With DFT-PBE, we obtain for trigonal In2Ag4Cl5Br (space group P3m1) a volume of the conventional unit cell of 389.3 Å³ and a number of formula units Z of 1.
With TM, we obtain for rhombohedral MgVN2 (space group R-3m) a volume of the conventional unit cell (hexagonal axes, Z = 3) of 109.3 Å³.
Calculations on trigonal SnMo3S2Se6 (space group P3m1) with r2SCAN+D3(BJ) yield a volume of the conventional unit cell of 250.7 Å³ and a number of formula units Z of 1.
Calculations on monoclinic NaLu2NbO6 (space group P21) with hybrid DFT (HSE06) yield a volume of the conventional unit cell (Z = 2) of 248.6 Å³.
Calculations on Ba3GeAlSn2 (space group Imm2) with HISS+SOC yield a volume of the conventional unit cell of 486.6 Å³ and a number of atoms in the cell of 14.
With SevenNet-l3i5 (machine-learned potential), we obtain for hexagonal Y2FeCo3 (space group P63/mmc) a volume of the conventional unit cell of 189.7 Å³ and a number of atoms in the cell of 12.
With PBE+D4, we obtain for hexagonal Li4CTe6O (space group P-62m) a volume of the conventional unit cell of 270.4 Å³ and a number of atoms in the cell of 12.
Calculations on monoclinic Pd2AuSn4 (space group C2/m) with PET-MAD-S 1.6 (machine-learned potential) yield a volume of the conventional unit cell (Z = 2) of 308.8 Å³.